Simulation summary

[PBEsol] NaCl-type gallium telluride, +1.5% (001) biaxial strain: lowest zone-center optical phonon frequency (negative if imaginary) = 68.47 cm-1
[r2SCAN+rVV10] merenskyite (palladium ditelluride): lowest zone-center optical phonon frequency (negative if imaginary) = 77.05 cm-1
[optPBE-vdW] Bi2STeBr2 [P3m1]: lowest zone-center optical phonon frequency (negative if imaginary) = 16.51 cm-1
[PET-OMAD-S (machine-learned potential)] Ba6Se8Zr [Fm-3m, #225]: lowest zone-center optical phonon frequency (negative if imaginary) = 44.20 cm-1, average lattice thermal conductivity at room temperature = 1.853 W/(m K), Tr(κL)/3 at room temperature with zero isotopic mass variance = 1.863 W/(m K)
[PBEsol] GeO4Rh [Cmmm, #65], [010] axis strained uniaxially by +1%: lowest zone-center optical phonon frequency (negative if imaginary) = 132.6 cm-1
[PBEsol] Br6CsSb [R-3, #148], in the unit cell of CsSbCl6: lowest zone-center optical phonon frequency (negative if imaginary) = 47.28 cm-1
[PBEsol] Ba2YAsO6 [Fm-3m]: lowest zone-center optical phonon frequency (negative if imaginary) = 117.3 cm-1, average lattice thermal conductivity at room temperature = 7.366 W/(m K), Tr(κL)/3 at room temperature with zero isotopic mass variance = 7.391 W/(m K), mean high-frequency relative permittivity = 4.511, directionally averaged long-wavelength refractive index = 2.124, optical anisotropy Δn (ne − no) = 0.000
[r2SCAN+D3(BJ)] C4N6 [Cmce], at 2 GPa: lowest zone-center optical phonon frequency (negative if imaginary) = 80.32 cm-1
[HSE06] FePd (iron palladium) [I41/amd, #141], +1% biaxial strain parallel to (001), zero out-of-plane strain: lowest zone-center optical phonon frequency (negative if imaginary) = -213.5 cm-1
[PET-OMat-S (machine-learned potential)] B2 CoTi, +3% (110) biaxial strain: lowest zone-center optical phonon frequency (negative if imaginary) = 189.2 cm-1
[r2SCAN] CoPd3 [I4/mmm]: lowest zone-center optical phonon frequency (negative if imaginary) = 120.1 cm-1
[PBEsol] Zr2PdAl2 [P4/mbm]: lowest zone-center optical phonon frequency (negative if imaginary) = 56.51 cm-1
[HSE06] LiLuPdSn [F-43m, #216]: lowest zone-center optical phonon frequency (negative if imaginary) = 131.8 cm-1
[MACE-MPA-0+D3(BJ) (machine-learned potential)] N [C2221], at 2 GPa: lowest zone-center optical phonon frequency (negative if imaginary) = 86.72 cm-1
[HSE06] GeNTi2 [R-3m, #166]: lowest zone-center optical phonon frequency (negative if imaginary) = 116.5 cm-1
[PET-MAD-S 1.6 (machine-learned potential)] As3Bi4Ga2In5 [R3m, #160] (remark: metallic, and in good metals electrons carry most of the heat; the lattice part leaves out scattering by electrons, so may be too high): lowest zone-center optical phonon frequency (negative if imaginary) = 18.74 cm-1, average lattice thermal conductivity at room temperature = 3.506 W/(m K), κ_lat ⊥ c at room temperature = 3.898 W/(m K), c-axis κ_lat at room temperature = 2.724 W/(m K), Tr(κL)/3 at room temperature with zero isotopic mass variance = 3.512 W/(m K)